Ge2 Ni1 Ti1 (Pmn21) was studied in r²SCAN, where its unit cell volume (Z = 2) equals 117.9 Å³.
Ge2 Nb1 O6 Sb1 (Amm2) was studied in MACE-MPA-0 (machine-learned potential), where its cell volume equals 329.5 Å³ and its number of formula units Z equals 2.
Within r²SCAN, Ga5 In1 N6 (R3) is found to have a unit cell volume (hexagonal axes, Z = 3) of 434.5 Å³ and a volume per atom of 12.07 Å³.
Within revPBE+D3, orthorhombic strontium hafnium oxide (Pnma) is found to have a unit cell volume (Z = 4) of 275.2 Å³.
Within LAK, C3 Si2 (I-4m2) is found to have a unit cell volume of 189.8 Å³ and a number of atoms in the cell of 20.
Within GGA-PBEsol, Pt7 Rh1 (Fm-3m) is found to have a cell volume V of 474.4 Å³ and a number of formula units Z of 4.
Within r²SCAN, lithium aluminum diselenide (Pna21) is found to have a unit cell volume of 372.3 Å³ and a number of formula units Z of 4.
hexagonal Laves phase NbCr2 was studied in MACE-MPA-0 (machine-learned potential), where its unit-cell volume (Z = 4) equals 169.3 Å³.
Within AM05, zircon-type BTaO4 is found to have a volume of the conventional unit cell of 212.3 Å³ and a number of formula units Z of 4.
Within r²SCAN, Al3 N5 Ti1 Zn1 (P63mc) is found to have a unit-cell volume (20 atoms) of 209.6 Å³ and a volume per atom of 10.48 Å³.
W2Ge (P-31m) was studied in DFT-LDA, where its unit cell volume equals 160.6 Å³ and its number of atoms in the cell equals 9.
Li5 Sc4 Zr1 (P4/mmm) was studied in r²SCAN, where its cell volume equals 208.0 Å³, its number of formula units Z equals 1 and its volume per atom equals 20.80 Å³.